Simulation summary

Cr12FeSi26 (No. 87), H interstitial defect (H(i)) by r2SCAN meta-GGA -> interstitial hydrogen binding energy -1.43 eV, relaxation volume of one H interstitial 3.8 Å³, change in total magnetization of the cell upon insertion of one H atom 0.44 μB
Ta5Mn4Co (No. 123) by PET-OMat-S (machine-learned potential) -> K_0 223 GPa
CaInVF6 (No. 149), neutral Ca interstitial (Ca(i)), 27-site supercell by r²SCANh -> theoretical highest occupied to lowest unoccupied eigenvalue gap 0.175 eV, M_tot per cell 8 μB, max. atomic spin moment m_s 2.332 μB
Ca6Ge2O (No. 225), electrons in the conduction band by HSE06 + spin-orbit coupling -> (PF/τ)_max (300 K, abs(S) ≥ 100 μV/K) 5.0 ×10¹⁰ W/(m K² s), (PF/τ)_max (600 K, abs(S) ≥ 100 μV/K) 12 ×10¹⁰ W/(m K² s)
w-aluminium nitride, vacancy–Ca complex (VAl–CaAl) by HSE06 hybrid DFT (remark: Ca_Al–v_Al(-4) may not be converged; Ca_Al–v_Al can rearrange into a lower defect; v_Al can rearrange into a lower defect) -> pair binding energy (positive if bound) for (Ca(Al)–V(Al))[4-] from Ca(Al)[1-] + V(Al)[3-] -0.68 eV
CrSiF6 (No. 2), (010) facet, terminated by F over 2 F by r²SCAN+U -> outward relaxation of surface F atoms relative to the slab center -0.04 Å
BaGa2Se2S2 (Cccm), at 600 K by r²SCAN+rVV10 -> lattice contribution to the thermal conductivity along a within one grain of size 100 nm 2.2 W/m·K, κ_L along b in a single 100 nm grain 0.93 W/m·K, lattice contribution to the thermal conductivity along c within one grain of size 100 nm 0.77 W/m·K
B2NP (No. 122) by r2SCAN meta-GGA -> formation energy per atom -0.46 eV/atom